Calculated properties

When tetragonal CaAgCs$_2$Br$_6$ (#123) is calculated with r2SCAN+rVV10, the E above hull is 36 meV/atom, the cohesive energy (E$_{coh}$) is 3.23 eV/atom, the DOS at E$_F$ is 0.34 per eV per atom, the Sommerfeld parameter γ from the bare DOS at E$_F$ is 8.0 mJ/(mol K²) and the mass density is 4.40 g/cm³. We ran r2SCAN on Co3Ni4Pd (C2/m) and found that its E above hull is 47 meV/atom, its cohesive energy (E$_{coh}$) is 4.59 eV/atom, its DOS at E$_F$ is 0.85 per eV per atom, its Sommerfeld parameter γ from the bare DOS at E$_F$ is 16.00 mJ/(mol K²) and its mass density is 9.57 g/cm³.